Crystal & Space group & Functional & Result \\
\hline
RbCsGeTeS$_2$ & #12 & r²SCAN+rVV10 & nearest-neighbour Ge–S distance 2.15 angstrom; nearest-neighbour Ge–Te distance 2.52 angstrom; nearest-neighbour Rb–S distance 3.33 angstrom; nearest-neighbour Cs–S distance 3.49 angstrom \\
La2Ir3Ge & R-3m & DFT-r2SCAN & nearest-neighbour Ir–Ge distance 2.62 angstrom; nearest-neighbour La–Ir distance 3.03 angstrom \\
Pa$_3$NaCs$_4$Se$_8$ & #166 & r²SCAN+rVV10 & nearest-neighbour Pa–Se distance 2.89 angstrom; nearest-neighbour Na–Se distance 3.03 angstrom; nearest-neighbour Cs–Se distance 3.52 angstrom \\
Th$_2$InRb$_3$Te$_6$ & #12 & r²SCAN+rVV10 & nearest-neighbour Th–Te distance 2.97 angstrom; nearest-neighbour In–Te distance 3.35 angstrom; nearest-neighbour Rb–Te distance 3.56 angstrom \\
AgMgLaCa & #216 & DFT-r2SCAN & nearest-neighbour Ca–Ag distance 3.34 angstrom; nearest-neighbour La–Mg distance 3.34 angstrom \\
Ca2Pt2Al3 & C2/m & DFT-r2SCAN & nearest-neighbour Pt–Al distance 2.53 angstrom; nearest-neighbour Ca–Pt distance 2.96 angstrom \\
Ge$_2$Te$_2$S & #36 & r²SCAN+rVV10 & nearest-neighbour Ge–S distance 2.34 angstrom; nearest-neighbour Ge–Te distance 2.79 angstrom \\
Li2BeBr4 & I-42m & r²SCAN+rVV10 & nearest-neighbour Be–Br distance 2.19 angstrom; nearest-neighbour Li–Br distance 2.51 angstrom \\
Sn$_3$RuLa$_5$ & #193 & DFT-r2SCAN & nearest-neighbour La–Ru distance 2.86 angstrom; nearest-neighbour La–Sn distance 3.42 angstrom \\
Cu2CdGeTe4 & I-42m & r²SCAN+rVV10 & nearest-neighbour Cu–Te distance 2.56 angstrom; nearest-neighbour Ge–Te distance 2.63 angstrom; nearest-neighbour Cd–Te distance 2.82 angstrom \\
CaNiAs2O7 & P21/c & r²SCAN+U & nearest-neighbour As–O distance 1.66 angstrom; nearest-neighbour Ni–O distance 1.98 angstrom; nearest-neighbour Ca–O distance 2.36 angstrom \\
Fr2TlEuF6 & Fm-3m & DFT-r2SCAN & nearest-neighbour Eu–F distance 2.22 angstrom; nearest-neighbour Tl–F distance 2.66 angstrom; nearest-neighbour Fr–F distance 3.46 angstrom \\
GeH$_2$SI$_2$ & #36 & r²SCAN+rVV10 & nearest-neighbour H–S distance 1.36 angstrom; nearest-neighbour Ge–S distance 2.65 angstrom; nearest-neighbour Ge–I distance 2.76 angstrom \\
Au$_2$CaSrBa & #12 & DFT-r2SCAN & nearest-neighbour Ca–Au distance 3.01 angstrom; nearest-neighbour Sr–Au distance 3.20 angstrom; nearest-neighbour Ba–Au distance 3.36 angstrom \\
Cu$_2$Ni$_2$Sr$_3$P$_4$ & #164 & DFT-r2SCAN & nearest-neighbour Ni–P distance 2.15 angstrom; nearest-neighbour Cu–P distance 2.29 angstrom; nearest-neighbour Sr–P distance 3.03 angstrom \\
GaRu & #12 & DFT-r2SCAN & nearest-neighbour Ru–Ga distance 2.55 angstrom \\